First-principles data

Compound & Symmetry & System & Method & Bandgap (GGA-PBE) [eV] \\
\hline
RhKP & #129 & compare: mixture & DFT-PBE & 0.00 \\